| crystal | symmetry | case | method | remark | result | expt. |
|---|---|---|---|---|---|---|
| Ir₃Ti on top of amorphous SiO₂ | - | - | r²SCAN | a learned potential made the glass | metal gate effective work function 4.445 eV; vacuum work function of the separated metal slab 4.352 eV; W_sep (unrelaxed) 1.141 J/m2 | - |
| MgPdO₃ | R3̄, No. 148 | temperature: 300 | Boltzmann equation in PET-MAD, on a structure that the potential relaxed and DFT didn't | - | MLIP-BTE ⟨κ_lat⟩ at 300 K 20.38 W/mK; κL along the highest-κL direction (BTE, MLIP, 300 K) 22.52 W/mK; lowest directional lattice thermal conductivity at 300 K from the Boltzmann transport equation with a machine-learning interatomic potential 16.10 W/mK; lattice thermal conductivity anisotropy ratio κ_max/κ_min at 300 K (BTE, machine-learned potential) 1.40; direction-averaged LTC in the isotopically pure limit at 300 K (MLP-based phonon BTE) 20.94 W/mK; mode-averaged relative phonon linewidth ⟨Γ/ω⟩ (MLFF + BTE, 300 K) 0.87 % | - |
| LuAuAl | P6̄2m, No. 189 | - | r²SCAN | - | elastic shear modulus 48.7 GPa; E 127 GPa; Poisson ratio 0.31; density 11.2 g/cc; bulk modulus 111 GPa; elastic anisotropy index Aᵁ 1.0 | - |
| BiAuO3 | Pnma | at 300 K | r²SCAN+rVV10 | - | lattice thermal conductivity along the a axis 2.4 W/mK; lattice thermal conductivity κl in the b direction 9.2 W/mK; lattice thermal conductivity κl in the c direction 7.3 W/mK | - |
| Rb₂W(O₂)₄ | P2₁/c, No. 14 | - | r²SCAN+rVV10 | - | minimum splitting between the top two valence bands near the VBM 0.00 eV; mh* along the lightest direction 17.93 m₀; highest hole effective mass in any crystal direction 25.55 m₀; abs(Ev↑ − Ev↓) 0.00 eV; energy separation to the next band at the valence band maximum 0.11 eV | - |
| Ba₃Sn₄Bi | I4/mcm, No. 140 | - | r²SCAN | - | imaginary dielectric function ε2 (interband only) at 0.5 eV 22; imaginary dielectric function ε2 (interband only) at 0.75 eV 17; imaginary dielectric function ε2 (interband only) at 1 eV 24; imaginary dielectric function ε2 (interband only) at 1.25 eV 29; imaginary dielectric function ε2 (interband only) at 1.5 eV 22; imaginary dielectric function ε2 (interband only) at 2 eV 15 | - |
| HgZn₂Se₃ | Cc, No. 9 | electrons in the conduction band | HSE06 with spin–orbit coupling | - | (S²σ/τ)_max at T = 300 K 1.3 ×10¹⁰ W/(m K² s); (S²σ/τ)_max at T = 600 K 3.4 ×10¹⁰ W/(m K² s); (S²σ/τ)_max at T = 900 K 6.2 ×10¹⁰ W/(m K² s) | - |
| ordered Mg₀.₅Cd₀.₅S | R3m, No. 160 | electrons in the conduction band | r²SCAN with spin–orbit coupling | - | (S²σ/τ)_max at T = 300 K 1.9 ×10¹⁰ W/(m K² s); (S²σ/τ)_max at T = 600 K 5.2 ×10¹⁰ W/(m K² s); (S²σ/τ)_max at T = 900 K 9.4 ×10¹⁰ W/(m K² s) | - |
| CrNbF₆ | P1̄, No. 2 | - | r²SCAN+U | - | hole effective mass at 6° from [101̄] 16 m₀; hole effective mass at 9° from the normal to the ac plane 26 m₀; hole effective mass at 9° from [101] 44 m₀ | - |
| orthorhombic barium diiodide | - | - | MS2 | - | formation energy per atom -1.93 eV/atom | formation enthalpy -602 kJ/mol (298 K) |
| TiFeRhAl | F4̄3m, No. 216 | - | r²SCAN | - | mean atomic volume 13.0 A^3/atom | - |
| BaAg₂O₂ | I4₁/amd, No. 141 | - | HSE | - | maximum phonon frequency at Γ (simulation cell) 518.1 cm-1 | - |